Simulation summary

When Zr$_3$Te$_2$Se (space group No. 155) is calculated with SevenNet-0 (machine-learned potential), the VRH shear modulus G is 37.26 GPa, the isotropic Young's modulus in the Voigt–Reuss–Hill (VRH) scheme is 99.04 GPa, the highest Γ-point phonon frequency of the simulation cell is 191.0 1/cm, the ΔH$_{mix}$ relative to ZrTe (P-6m2) and ZrSe (P-6m2) is 23.72 meV atom⁻¹, the Poisson's ratio from the Hill-averaged bulk and shear moduli is 0.329 and the polycrystalline longitudinal sound velocity is 4.481 km s⁻¹. We ran PET-OMAD-S (machine-learned potential) on Cu$_3$Ir (space group No. 194) and found that its VRH shear modulus G is 41.53 GPa, its isotropic Young's modulus in the Voigt–Reuss–Hill (VRH) scheme is 117.0 GPa, its elastic modulus C$_{11}$ is 287.3 GPa, its elastic modulus C$_{12}$ is 232.4 GPa, its elastic modulus C$_{13}$ is 128.3 GPa and its elastic modulus C$_{33}$ is 361.4 GPa. When Al$_2$InGaN$_4$ (space group No. 82) is calculated with PBEsol, the VRH shear modulus G is 95.56 GPa, the isotropic Young's modulus in the Voigt–Reuss–Hill (VRH) scheme is 243.6 GPa, the ΔH$_{mix}$ relative to In$_3$GaN$_4$ (I-42m) and Al$_3$GaN$_4$ (I-42m) is 18.16 meV atom⁻¹, the Poisson's ratio from the Hill-averaged bulk and shear moduli is 0.274, the Vickers hardness predicted by an empirical model is 14.43 GPa and the polycrystalline longitudinal sound velocity is 7.698 km s⁻¹. When Cd$_4$Hg$_3$S$_6$Se (space group No. 160) is calculated with PET-MAD-S 1.6+D3(BJ) (machine-learned potential), the VRH shear modulus G is 12.61 GPa, the isotropic Young's modulus in the Voigt–Reuss–Hill (VRH) scheme is 35.30 GPa, the elastic modulus C$_{11}$ is 81.18 GPa, the elastic modulus C$_{12}$ is 50.88 GPa, the elastic modulus C$_{13}$ is 44.38 GPa and the elastic modulus C$_{33}$ is 86.11 GPa. When IrAuSn$_4$ (space group No. 123) is calculated with PET-OMat-S (machine-learned potential), the VRH shear modulus G is 15.84 GPa, the isotropic Young's modulus in the Voigt–Reuss–Hill (VRH) scheme is 44.51 GPa, the elastic modulus C$_{11}$ is 98.90 GPa, the elastic modulus C$_{12}$ is 76.19 GPa, the elastic modulus C$_{13}$ is 63.05 GPa and the elastic modulus C$_{33}$ is 99.30 GPa. When Hg$_5$S$_2$Se$_2$Te (space group No. 119) is calculated with Stillinger-Weber (force field), the VRH shear modulus G is 18.29 GPa, the isotropic Young's modulus in the Voigt–Reuss–Hill (VRH) scheme is 49.31 GPa, the elastic modulus C$_{11}$ is 76.92 GPa, the elastic modulus C$_{12}$ is 37.38 GPa, the elastic modulus C$_{13}$ is 46.04 GPa and the elastic modulus C$_{33}$ is 74.35 GPa. When Hf$_5$SSe$_9$ (space group No. 156) is calculated with rVV10, the VRH shear modulus G is 23.44 GPa, the isotropic Young's modulus in the Voigt–Reuss–Hill (VRH) scheme is 57.88 GPa, the elastic modulus C$_{11}$ is 114.9 GPa, the elastic modulus C$_{12}$ is 24.20 GPa and the elastic modulus C$_{13}$ is 11.29 GPa. When K$_2$LaO$_6$At (space group No. 225) is calculated with PET-MAD-S 1.6 (machine-learned potential), the VRH shear modulus G is 45.71 GPa, the isotropic Young's modulus in the Voigt–Reuss–Hill (VRH) scheme is 118.7 GPa, the elastic modulus C$_{11}$ is 215.1 GPa, the elastic modulus C$_{12}$ is 39.64 GPa, the elastic modulus C$_{44}$ is 28.61 GPa and the Poisson's ratio from the Hill-averaged bulk and shear moduli is 0.298. We ran PET-OMat-S (machine-learned potential) on HfFe4Co (space group F-43m) and found that its VRH shear modulus G is 66.57 GPa, its isotropic Young's modulus in the Voigt–Reuss–Hill (VRH) scheme is 174.9 GPa, its elastic modulus C$_{11}$ is 227.8 GPa, its elastic modulus C$_{12}$ is 120.8 GPa, its elastic modulus C$_{44}$ is 77.03 GPa and its Poisson's ratio from the Hill-averaged bulk and shear moduli is 0.314. We ran PET-MAD-S 1.6 (machine-learned potential) on NbPtCu4 (space group F-43m) and found that its VRH shear modulus G is 85.89 GPa, its isotropic Young's modulus in the Voigt–Reuss–Hill (VRH) scheme is 225.2 GPa, its elastic modulus C$_{11}$ is 304.9 GPa, its elastic modulus C$_{12}$ is 145.9 GPa, its elastic modulus C$_{44}$ is 90.44 GPa and its Poisson's ratio from the Hill-averaged bulk and shear moduli is 0.311. When Mn$_2$Fe$_2$PtNi$_3$ (space group No. 107) is calculated with PET-OMat-S (machine-learned potential), the VRH shear modulus G is 66.73 GPa, the isotropic Young's modulus in the Voigt–Reuss–Hill (VRH) scheme is 172.4 GPa, the elastic modulus C$_{11}$ is 178.0 GPa, the elastic modulus C$_{12}$ is 82.47 GPa, the elastic modulus C$_{13}$ is 140.1 GPa and the elastic modulus C$_{33}$ is 239.8 GPa. When MnWP$_2$ (space group No. 194) is calculated with PET-OMat-S (machine-learned potential), the VRH shear modulus G is 112.2 GPa, the isotropic Young's modulus in the Voigt–Reuss–Hill (VRH) scheme is 274.5 GPa, the elastic modulus C$_{11}$ is 241.2 GPa, the elastic modulus C$_{12}$ is 76.94 GPa, the elastic modulus C$_{13}$ is 137.7 GPa and the elastic modulus C$_{33}$ is 377.7 GPa. When NbV$_2$Sn (space group No. 40) is calculated with PET-MAD-S 1.6 (machine-learned potential), the VRH shear modulus G is 48.10 GPa, the isotropic Young's modulus in the Voigt–Reuss–Hill (VRH) scheme is 130.2 GPa, the Poisson's ratio from the Hill-averaged bulk and shear moduli is 0.353, the polycrystalline longitudinal sound velocity is 5.136 km s⁻¹, the transverse elastic wave velocity in the polycrystal is 2.449 km s⁻¹ and the Debye temperature Θ$_D$ from the average sound velocity is 323.9 K. We ran PET-OMAD-S+D3(BJ) (machine-learned potential) on Na$_2$AgP (space group No. 63) and found that its VRH shear modulus G is 22.54 GPa, its isotropic Young's modulus in the Voigt–Reuss–Hill (VRH) scheme is 56.94 GPa, its Poisson's ratio from the Hill-averaged bulk and shear moduli is 0.263, its polycrystalline longitudinal sound velocity is 4.242 km s⁻¹, its transverse elastic wave velocity in the polycrystal is 2.407 km s⁻¹ and its Debye temperature Θ$_D$ from the average sound velocity is 294.9 K. When CsRbLi4Sb2 (space group Pmm2) is calculated with PBEsol, the VRH shear modulus G is 10.66 GPa, the isotropic Young's modulus in the Voigt–Reuss–Hill (VRH) scheme is 26.48 GPa, the Poisson's ratio from the Hill-averaged bulk and shear moduli is 0.242, the polycrystalline longitudinal sound velocity is 3.033 km s⁻¹, the transverse elastic wave velocity in the polycrystal is 1.770 km s⁻¹ and the Debye temperature Θ$_D$ from the average sound velocity is 188.4 K. We ran MACE-MPA-0 (machine-learned potential) on Nb2TaVGe2 (space group Immm) (on the lattice of Zr2TaVGe2) and found that its VRH shear modulus G is 42.12 GPa, its isotropic Young's modulus in the Voigt–Reuss–Hill (VRH) scheme is 111.2 GPa, its Poisson's ratio from the Hill-averaged bulk and shear moduli is 0.320, its polycrystalline longitudinal sound velocity is 4.273 km s⁻¹, its transverse elastic wave velocity in the polycrystal is 2.199 km s⁻¹ and its Debye temperature Θ$_D$ from the average sound velocity is 280.4 K.